First-principles data

a BaCuBi(101̄2) slab in P6₃/mmc, no. 194 (top layer CuBi, then 2 Ba) was studied in r2SCAN+rVV10, where its E_vac − E_F equals 3.2 eV.

Ti₆SiC₂ in P6̄, no. 174 was studied in MS-B86bl, where its DOS near E_F (about ±0.2 eV) equals 0.478 states/eV per atom.

EuScIn₆ in P4/mmm, no. 123 was studied in r2SCAN meta-GGA, where its Eu 5d electron count per atom (filled states) equals 2.2, its occupied Eu 5d band centre relative to E_F equals -2.59 eV, its Eu 4f electron count per atom (filled states) equals 6.8, its occupied Eu 4f band centre relative to E_F equals -0.58 eV, its Sc 3d electron count per atom (filled states) equals 2.0 and its occupied Sc 3d band centre relative to E_F equals -1.62 eV.

Within HSE06 + SOC, holes in SrSn(PO4)2 in C2/c is found to have a Seebeck coefficient at 300 K and a carrier concentration of 1e+18 cm⁻³ of 612 uV/K, a Seebeck coefficient at 300 K and a carrier concentration of 1e+19 cm⁻³ of 415 uV/K, a Seebeck coefficient at 300 K and a carrier concentration of 1e+20 cm⁻³ of 225 uV/K and a Seebeck coefficient at 300 K and a carrier concentration of 1e+21 cm⁻³ of 86 uV/K.

Within r2SCAN+rVV10 with HSE06 band edges, S vacancy in WSeS in P-3m1 (site 2d at 1/3 2/3 0.94) is found to have a (1−/0) thermodynamic transition level above the valence band edge of 0.96 eV, a (1−/0) thermodynamic transition level below the conduction band edge of 0.22 eV, a (2−/1−) thermodynamic transition level above the valence band edge of 1.15 eV and a (2−/1−) thermodynamic transition level below the conduction band edge of 0.03 eV.

Within r2SCAN meta-GGA, YAu₇Al₅ in Imm2, no. 44 is found to have a single-crystal elastic constant C11 of 155 GPa, a single-crystal elastic constant C12 of 77.5 GPa, a single-crystal elastic constant C13 of 76.9 GPa, a single-crystal elastic constant C22 of 189 GPa, a single-crystal elastic constant C23 of 72.5 GPa and a single-crystal elastic constant C33 of 212 GPa.

Within r2SCAN meta-GGA, Y₄MgAgAl₂ in R3̄m, no. 166 is found to have an Y 4d electron count per atom (filled states) of 2.2, an occupied Y 4d band centre relative to E_F of -1.74 eV, an Ag 4d electron count per atom (filled states) of 9.7, an occupied Ag 4d band centre relative to E_F of -5.19 eV, an Al 3p electron count per atom (filled states) of 2.7 and an occupied Al 3p band centre relative to E_F of -1.79 eV.

Pd₃Cu in Imm2, no. 44 was studied in r2SCAN meta-GGA, where its average volume per atom equals 14 A^3/atom.

Within r2SCAN meta-GGA, MnTi₄Se₈ in F4̄3m, no. 216 is found to have a net spin moment of 0.5 Bohr magnetons per atom.

Within r2SCAN meta-GGA, PtCrGeO6 in P42nm is found to have an average volume per atom of 10 A^3/atom.

Measurements on Cu2ZnGeSe4 (phase not stated) find a thermal conductivity of 3.21 W/(m K) (300 K). stannite Cu₂ZnGeSe₄ (at T = 300 K) was studied in r2SCAN meta-GGA, where its κ_lat (a axis) equals 7.4 W/m-K, its κ_L along b equals 7.4 W/m-K and its κ_lat (c axis) equals 6.4 W/m-K.

Rb₂YbMgBi₂ in P4̄m2, no. 115 was studied in HSE06 hybrid DFT, where its calculated VBM–CBM gap equals 1.1 eV.